First-principles data

formula & symmetry & method & μe (AMSET, 600 K) [cm2/V·s] & Seebeck coefficient calculated with AMSET at 600 K and an electron concentration of 10¹⁹ cm⁻³ [μV/K] & AMSET electron mobility along the second-best axis at 600 K [cm2/V·s] & inverse electron lifetime due to polar phonons in the impurity-free crystal at 600 K [per ps] & POP share of the total electron scattering rate at 600 K (pure crystal) [%] & electrical conductivity at an electron concentration of 10¹⁹ cm⁻³ and 600 K (AMSET) [S/cm] \\
\hline
BeCdGe2P4 & I-4 & AMSET without the carriers' screening of phonons (r²SCAN's bands fitted to HSE06's, with spin-orbit coupling) & 167 & -349 & 175 & 24.7 & 92 & 158 \\